DFT results

At the DFT-r2SCAN level, Pb$_{2}$CrO$_{5}$ (C2/m) shows a shear modulus of 13.8 GPa, a Young's modulus of 37.2 GPa, a Poisson ratio of 0.35, a density of 6.98 g/cm³, a hydrostatic bulk modulus of 39.8 GPa and a universal anisotropy index of 6.5. When it is measured, the density is 7.01 g/cm³ (phoenicochroite). According to r2SCAN+U, Rb$_{2}$PdPu$_{3}$O$_{12}$ (R$\bar{3}$) has a volume of 18 Å³ per atom. According to DFT-r2SCAN, CsK$_{2}$AuO$_{2}$ (Pnma) has an isochoric specific heat at 298 K of 0.312 J/(g K). According to DFT-r2SCAN, Ba3SrTi4O12 (I4mm) has a mean Bader charge (Ba) of 1.57 e, a mean Bader charge (Sr) of 1.64 e, a mean Bader charge (Ti) of 2.31 e and a mean Bader charge (O) of -1.30 e. At the DFT-r2SCAN level, ScRuIn$_{5}$ (P4/mmm) shows a mean Bader charge (Sc) of 1.40 e, a mean Bader charge (Ru) of -0.90 e and a mean Bader charge (In) of -0.10 e. According to HSE06 with spin-orbit coupling where it matters, over all directions, CdIn$_{2}$GeN$_{4}$ (I$\bar{4}$2m) has a mean electron mass of 0.12 electron masses. At the r2SCAN+rVV10 with HSE06 band edges level, an As vacancy (VAs) in AgGa$_{2}$AsSe$_{2}$ (I$\bar{4}$m2) (remark: further charges may be stable) shows a transition level above valence band (+1/-1) of 0.55 eV and a transition level below conduction band (+1/-1) of 0.36 eV. According to DFT-r2SCAN, Ti$_{2}$CuAuSi$_{2}$ (Pmc2$_{1}$) has an energy of formation of -0.5 eV per atom. According to DFT-PBEsol, CsRbLi$_{2}$Te$_{2}$ (P4mm) has an elastic Debye temperature of 162.2 K. At the HSE06 + SOC level, electrons as charge carriers in SbPO$_{4}$ (P2$_{1}$/m) shows a Seebeck coefficient at 300 K (doping 1e+18 per cm³) of -666 μV/K, a Seebeck coefficient at 300 K (doping 1e+19 per cm³) of -468 μV/K, a Seebeck coefficient at 300 K (doping 1e+20 per cm³) of -277 μV/K and a Seebeck coefficient at 300 K (doping 1e+21 per cm³) of -120 μV/K. At the DFT-r2SCAN level, La$_{3}$Ir$_{3}$Ga$_{8}$ (Immm) shows a unscreened plasma energy of free electrons of 2.89 eV, a least unscreened plasma energy over polarisations of 2.05 eV, a lowest plasmon of 13.65 eV, a sunlight absorbed by an opaque piece of 45 %, a daylight through a 10 nm film of 20 % and a width of hyperbolic range of 0.00 eV. At the r2SCAN+rVV10 level, Cu$_{3}$I$_{2}$Cl (Imm2) shows a volume of 24 Å³ per atom.